Simulation summary

orthorhombic Co₃Cu₂Al₈ (110) surface (Cmmm), 6.5 Å film by r²SCAN -> surface energy 1.56 J/m2
tetragonal HfBe₈Sn₇As₁₆ (213) surface (I-4) by r²SCAN -> surface energy 0.92 J/m2